According to HSE06, Mg4Hg2STe5 [P3m1] has a cell volume (Z = 1) of 307.4 Å³.
According to r2SCAN, BCNiSc [P4/nmm] has a cell volume (8 atoms) of 84.96 Å³.